Simulation summary

PET-MAD-S 1.6 (machine-learned potential) run on TiHf3K4S8 (space group R-3m) finished: unit-cell volume (hexagonal axes) = 1037 Å³, number of formula units Z = 3
revPBE run on Ni4AlLiSe8 (space group F-43m) finished: unit cell volume (Z = 4) = 1117 Å³
PW91 run on Cu2InScO4 (space group P2/m) finished: unit-cell volume = 110.2 Å³, number of formula units Z = 1
PBEsol run on Ru4VZr3 (space group Im-3m) finished: conventional cell volume = 255.2 Å³, number of atoms in the cell = 16, volume per atom = 15.95 Å³
r2SCAN run on WTaN2 (space group Imm2) finished: unit cell volume (Z = 4) = 167.4 Å³, volume per atom = 10.46 Å³
r2SCAN run on Sn4SO7 (space group R3) finished: unit cell volume (hexagonal axes, Z = 3) = 435.8 Å³
r2SCAN run on V2TaZrGeSi (space group Pm) finished: conventional cell volume (Z = 2) = 187.8 Å³
PBEsol run on TaNa2CsTeSe3 (space group Cm) finished: volume of the conventional unit cell = 521.4 Å³, number of atoms in the cell = 16, volume per atom = 32.59 Å³
PET-OMAD-S (machine-learned potential) run on AlIn2Y3N6 (space group P4mm) finished: volume of the conventional unit cell = 155.4 Å³, number of atoms in the cell = 12, volume per atom = 12.95 Å³
Stillinger-Weber (force field) run on ordered Cd0.875Hg0.125Se0.75Te0.25 (space group Amm2) finished: unit cell volume (32 atoms) = 935.0 Å³
PET-MAD (a learned potential that was trained on r2SCAN), at its own relaxed structure and not DFT's run on quartz-type GeO2 finished: conventional cell volume = 123.1 Å³, number of formula units Z = 3
r2SCAN run on Sn3MgCa5 (space group Imm2) finished: cell volume (Z = 2) = 613.4 Å³
PBE run on Gd3CaSbO4 (space group Cm) finished: unit cell volume = 346.1 Å³, number of atoms in the cell = 18
r2SCAN run on ordered Ge0.25Si0.75 (space group P21/m) finished: cell volume (8 atoms) = 165.9 Å³
vdW-DF run on TiBa2O4 (space group I4/mmm) finished: unit cell volume = 227.5 Å³, number of atoms in the cell = 14, volume per atom = 16.25 Å³
r2SCAN run on ordered Hf0.5Ti0.5Fe (space group P4/mmm) finished: unit cell volume (4 atoms) = 55.88 Å³, volume per atom = 13.97 Å³
PET-OMat-S (machine-learned potential) run on ordered Hf0.75Ti0.25C (space group I4/mmm) finished: volume of the conventional unit cell (16 atoms) = 192.0 Å³, volume per atom = 12.00 Å³
r2SCAN+rVV10 run on YK2CsCl6 (space group Fm-3m) finished: unit cell volume (40 atoms) = 1561 Å³, volume per atom = 39.03 Å³
r2SCAN run on InZnY2 (space group Fm-3m) finished: unit cell volume (16 atoms) = 395.7 Å³, volume per atom = 24.73 Å³
LDA run on Zn7S4Se3 (space group R3m) finished: conventional cell volume (hexagonal axes) = 840.4 Å³, number of formula units Z = 3, volume per atom = 20.01 Å³
PET-OMat-S (machine-learned potential) run on monoclinic In2Ge2O7 finished: volume of the conventional unit cell = 296.8 Å³, number of atoms in the cell = 22
PBEsol run on MoTi3Si8 (space group C222) finished: unit cell volume = 326.9 Å³, number of atoms in the cell = 24, volume per atom = 13.62 Å³
r2SCAN run on PtSrTeO6 (space group P312) finished: unit-cell volume (Z = 1) = 128.1 Å³
vdW-DF3-opt1 run on AlIn2Sb3 (space group Cm) finished: cell volume V (Z = 2) = 311.1 Å³
PET-OMAD-S (machine-learned potential) run on NbTiH4 (space group P4/mmm) finished: cell volume V = 43.70 Å³, number of atoms in the cell = 6
PBEsol run on Ce2S2Te (space group I4/mmm) finished: conventional cell volume (10 atoms) = 264.7 Å³, volume per atom = 26.47 Å³
r2SCAN+rVV10 run on AgHF4 (space group Cmcm) finished: cell volume V = 285.8 Å³, number of atoms in the cell = 24, volume per atom = 11.91 Å³
PBEsol run on In2PdLi (space group Fm-3m) finished: unit cell volume (16 atoms) = 276.3 Å³, volume per atom = 17.27 Å³
r2SCAN run on ordered Zr0.25Ti0.75Zn (space group P4mm) finished: volume of the conventional unit cell (8 atoms) = 129.9 Å³
r2SCAN run on ScCuSe2 (space group C2/m) finished: unit cell volume = 332.2 Å³, number of formula units Z = 4, volume per atom = 20.76 Å³
PET-OMat-S (machine-learned potential) run on Al5P3Bi2 (space group R3m) finished: unit cell volume (hexagonal axes) = 756.9 Å³, number of formula units Z = 3, volume per atom = 25.23 Å³
r2SCAN+D3(BJ)+SOC run on RuAsTe (space group P21/c) finished: cell volume (Z = 4) = 235.7 Å³, volume per atom = 19.64 Å³